First-principles data

When a vacancy on the copper sublattice in stannite CZGS [I4̄2m, tetragonal] is calculated with HSE, the (0/−1) CTL above the VBM is 0.09 eV and the (0/−1) CTL below the CBM is 1.55 eV.

We ran r2SCAN with HSE06 band edges on C on O's site in Ba3As2P4O16 [C2/c] (site 8f at 0.16 0.43 0.34) and found that its (−1/−2) CTL above the VBM is 4.05 eV and its (−1/−2) CTL below the CBM is 2.12 eV.

When I on Te's site in Hg2BeTe3 [Cmc21] (site 8b at 0.15 0.19 0.39) is calculated with HSE, the (+1/0) CTL above the VBM is 1.22 eV and the (+1/0) CTL below the CBM is 0.00 eV.

When the point defect V$_{\mathrm{N}}$ in YAl$_{3}$N$_{4}$ [Cm, monoclinic] (site 2a at 0.57 0 0.27) is calculated with r2SCAN with HSE06 band edges (remark: further charges may be stable), the (+3/+2) CTL above the VBM is 0.67 eV, the (+3/+2) CTL below the CBM is 3.04 eV, the (+2/+1) CTL above the VBM is 1.58 eV, the (+2/+1) CTL below the CBM is 2.13 eV, the (+1/0) CTL above the VBM is 2.61 eV and the (+1/0) CTL below the CBM is 1.10 eV.